Simulation summary

With r2SCAN+D4, we obtain for tetradymite-type Bi₂TeSe₂ a net magnetic moment per formula unit of 0.00 μB.
With DFT (r2SCAN), we obtain for Sn₂GaNi₉ in P4/mmm, no. 123 a net magnetic moment per formula unit of 0.00 μB.
With DFT (r2SCAN), we obtain for DyHgPb in P-62m (remark: 4f moments left out) a net magnetic moment per formula unit of 0.00 μB.
With r2SCAN+U, we obtain for CrFeLi₂O₄ in C2/m, no. 12 (remark: the magnetic order is undecided) a net magnetic moment per formula unit of 2.0 μB.
Calculations on Cu₄MgY in F-43m, no. 216 with DFT (r2SCAN) yield a net magnetic moment per formula unit of 0.00 μB.
Calculations on ZnMnTe₂ in Cm, no. 8 with PBEsol+U yield a net magnetic moment per formula unit of 0.00 μB.
With hybrid DFT (HSE06), we obtain for Ni₃Pd₃Co₄ in P3m1, no. 156 (remark: another spin order may be lower) a net magnetic moment per formula unit of 11.27 μB.
Calculations on Fe₃Ge in Pm-3m, no. 221 with PW91 yield a net magnetic moment per formula unit of 6.26 μB.
With rev-vdW-DF2, we obtain for Sn₂NaAs₂ in R-3m, no. 166 a net magnetic moment per formula unit of 0.00 μB.
With r2SCAN+U, we obtain for WUCsO₆ in Imma, no. 74 a net magnetic moment per formula unit of 0.00 μB.
Calculations on CoCeSi₂ in Cmcm, no. 63 with MS1 (remark: other calculations of this phase find no net moment) yield a net magnetic moment per formula unit of 1.06 μB.
Calculations on FeB-type MnB in Pnma with MS2 yield a net magnetic moment per formula unit of 1.90 μB.
Calculations on double perovskite barium holmium niobate with DFT (r2SCAN) (remark: 4f moments left out) yield a net magnetic moment per formula unit of 0.00 μB.
Calculations on In₃Zr in I4/mmm, no. 139 with DFT-PBE yield a net magnetic moment per formula unit of 0.00 μB.
With DFT-PBEsol, we obtain for Sn₂GeTa₄O₁₃ in P1, no. 1 a net magnetic moment per formula unit of 0.00 μB.
Calculations on YLaSi in I4/mmm, no. 139 with DFT (r2SCAN) yield a net magnetic moment per formula unit of 0.94 μB.
Calculations on PtPdEu in Imma, no. 74 with DFT (r2SCAN) yield a net magnetic moment per formula unit of 7.03 μB.
Calculations on PbMoF6 in P-1 with DFT (r2SCAN) (remark: the magnetic order is undecided) yield a net magnetic moment per formula unit of 2.0 μB.
Calculations on Sn₅Fe₃La₂ in C2/m, no. 12 with DFT (r2SCAN) yield a net magnetic moment per formula unit of 0.00 μB.
With HISS, we obtain for NpBr3 in P63/m (remark: other calculations of this phase find no net moment) a net magnetic moment per formula unit of 4.0 μB.
Calculations on Rh₈Hf₂CsSb₂ in P4/mmm, no. 123 with DFT (r2SCAN) yield a net magnetic moment per formula unit of 0.00 μB.
Calculations on V2Fe3Co in P63/mmc with N12 (remark: another spin order may be lower) yield a net magnetic moment per formula unit of 1.45 μB.
With r2SCAN+D4, we obtain for CoTe2 in P-3m1 a net magnetic moment per formula unit of 0.00 μB.
With r2SCAN+rVV10, we obtain for Au₂LiCsS₂ in Cmme, no. 67 a net magnetic moment per formula unit of 0.00 μB.
Calculations on UB₂ (uranium diboride) in P6/mmm, no. 191 with rev-vdW-DF2 yield a net magnetic moment per formula unit of 0.00 μB.
Calculations on LiSbO₃ (lithium antimonate) in R-3, no. 148 with optB86b-vdW yield a net magnetic moment per formula unit of 0.00 μB.
With DFT (r2SCAN), we obtain for PdZn₄O₅ in P4₂/mmc, no. 131 a net magnetic moment per formula unit of 0.00 μB.
With DFT (r2SCAN), we obtain for Sn2GeMo3O12 in Pnma a net magnetic moment per formula unit of 0.00 μB.
Calculations on BaNdPt4 in F-43m with DFT (r2SCAN) (remark: another spin order may be lower) yield a net magnetic moment per formula unit of 3.56 μB.